| Compound | Space group | System | Theory | Remark | Result |
|---|---|---|---|---|---|
| Au2O11Se4 | C2/c, No. 15 | Li_{i} | DD-RSH-CAM | further charges may be stable | donor level (0/+1) above Ev 2.51 eV; donor level (0/+1) below Ec 1.72 eV |
| Rb2ScTbTe4 | P2/m, No. 10 | Mg_{Sc} | r2SCAN+rVV10 with HSE06 band edges | further charges may be stable; 4f levels left out | acceptor level (−1/0) above Ev 0.07 eV; acceptor level (−1/0) below Ec 1.65 eV |
| CaAl2Si2-type As2BaCd2 | - | H_{i} | HSE06 | - | transition level (−1/+1) above Ev 0.63 eV; transition level (−1/+1) below Ec 0.36 eV |
| S5Sc4Se | C2/m, No. 12 | F_{S}, 4i site at (0.34, 0, 0.67) | r2SCAN with HSE06 band edges | Its formation energy is below zero at every Fermi level, so either the crystal takes up this defect in bulk, or a competing phase that would limit it isn't listed | donor level (0/+1) above Ev 0.97 eV; donor level (0/+1) below Ec 0.02 eV |